Computed values

At the vdW-DF3-opt1 level, the Hf-Sc-Zn compound HfScZn2 [Fm-3m] shows a wavenumber of the lowest-lying optical phonon at the Brillouin zone centre (negative if imaginary) of 144.6 cm⁻¹.
At the HSE level, Ba3Lu2O6 [I4/mmm] shows a magnetic moment of 0.00 Bohr magnetons per atom.
At the r²SCAN level, LaIrC2 (lanthanum iridium carbide) [Cc] shows a ρ × λ (worst axis) of 239 ×10⁻¹⁶ Ω m².
At the r2SCAN+rVV10 level, a (010) slab of AlCl3 (aluminum chloride) [C2/m] shows a surface energy γ of 0.28 J m-2.
At the HSE level, Li4TiMoO6 (lithium titanium molybdenum oxide) [C2] shows a largest unsigned sphere-projected magnetic moment among molybdenum sites of 1.03 Bohr magnetons.
According to r2SCAN with HSE06 band edges, Te replacing Sb in half-Heusler NbFeSb has a (+/0) defect level above the top of the valence band of 1.26 eV and a (+/0) defect level below the bottom of the conduction band of 0.00 eV.
At the HSE06 with spin–orbit coupling level, electrons in ZnSeO3·H2O [P21/c] shows a thermoelectric power (TEP) at 300 K with doping of 1e+18 per cubic centimetre of -723 uV/K, a thermoelectric power (TEP) at 300 K with doping of 1e+19 per cubic centimetre of -525 uV/K, a thermoelectric power (TEP) at 300 K with doping of 1e+20 per cubic centimetre of -329 uV/K and a thermoelectric power (TEP) at 300 K with doping of 1e+21 per cubic centimetre of -148 uV/K.
According to r2SCAN+U, Cs3UCl7 [Cm] has a closest U–Cl contact distance of 2.66 Å and a closest Cs–Cl contact distance of 3.36 Å.
At the r²SCAN level, TiVCAs [P-6m2] shows a ρ × λ (worst axis) of 28.4 ×10⁻¹⁶ Ω m².
According to HSE, Sc3Al3WO12 (scandium aluminum tungsten oxide) [R3] has a calculated band gap Eg of 5.02 eV.
According to r²SCAN, Ni3In2Se2 (nickel indium selenide) [R-3m] has an average volume per atom of 17.1 A^3/atom.
At the r²SCAN level, NiPd3Si4 (nickel palladium silicide) [P2_1/m] shows a mean E_vac for a set of vacancies of 0.74 eV.